First-principles data

Sn4Ca4SrBa3 in Pm, No. 6 by DFT-HSE06 => cell volume 451.3 Å³, number of atoms in the cell 12
SnBa4GeSeS7 in P1, No. 1 by DFT-HSE06 => unit cell volume (14 atoms) 418.1 Å³
SrCaCo4O4 in I422 by DFT-PBEsol (remark: doubtful) => volume of the conventional unit cell 287.3 Å³, number of formula units Z 2
LaLi2KP2 in P-3m1, No. 164 by DFT-r2SCAN => unit cell volume 139.2 Å³, number of atoms in the cell 6
AlZr4Ge in I422, No. 97 by DFT-r2SCAN => volume of the conventional unit cell (Z = 2) 245.5 Å³
half-Heusler PtTiGe by DFT-PBEsol => unit-cell volume (Z = 4) 207.5 Å³, volume per atom 17.29 Å³
Pd2LaGe2 in I4/mmm, No. 139 by DFT-r2SCAN => unit cell volume 196.1 Å³, number of atoms in the cell 10
MgK2GeO4 in I-4, No. 82 by DFT-r2SCAN => cell volume 246.9 Å³, number of atoms in the cell 16, volume per atom 15.43 Å³
Ge4C in C2/m, No. 12 by GFN1-xTB (tight binding) => conventional cell volume 385.7 Å³, number of atoms in the cell 20
Bi4Ge3O12 in I-43d by DFT-r2SCAN => cell volume V (Z = 4) 1172 Å³
MgCd3ZnTe5 in Cm by DFT-PBEsol => cell volume 655.2 Å³, number of formula units Z 2
ZnPt4Ba2As3 in P-4m2, No. 115 by DFT-r2SCAN => cell volume V 208.7 Å³, number of formula units Z 1